r2SCAN run on BaCo2Si2 [I4/mmm] finished: shear modulus of elasticity = 53.4 GPa, elastic modulus (E) = 130 GPa, Poisson's ratio ν = 0.22, density ρ = 5.54 g/cm3, bulk modulus = 73.7 GPa, universal anisotropy factor AU = 0.68
r2SCAN run on LaOsSi3 [I4mm] finished: shear modulus of elasticity = 70 GPa, elastic modulus (E) = 176 GPa